Calculated properties

Formula & Functional & Remark & Harmonic heat capacity (500 K) [J/(g K)] & Harmonic heat capacity (600 K) [J/(g K)] \\
\hline
amorphous Co55B30P9Sc6 & r²SCAN & a learned potential made the glass & 0.556 & 0.570 \\